Compound & Space group & System & Method & Result \\
\hline
TiMoF6 & C2/m & - & hybrid DFT (HSE06) & maximum absolute local magnetic moment on Mo (atomic-sphere integration) 1.74 μ_B; maximum absolute local magnetic moment on Ti (atomic-sphere integration) 0.71 μ_B \\
triclinic InV$_2$O$_6$ & P$\bar{1}$ & at 300 kelvin & r²SCAN+U & phonon thermal conductivity 4.7 W/mK; monoisotopic lattice thermal conductivity 4.7 W/mK; κ$_L$ at 100 nm grain size 3.4 W/mK; thermal diffusivity α (lattice only) 1.8 mm²/s; isochoric volumetric heat capacity 2.68 MJ/(m³ K); anharmonic linewidth/frequency (heat-capacity-weighted, %) 2.9 \\
tetragonal LaRhAl$_5$ & P4/mmm & - & DFT (r2SCAN) & abs. cross section per particle volume (small sphere in water, 400–700 nm) 15 μm²/μm³; abs. cross section per particle volume (small sphere in water, 700–1350 nm) 5.8 μm²/μm³ \\
rhombohedral V$_6$Zn & R$\bar{3}$ & - & DFT (r2SCAN) & compression modulus 139 GPa \\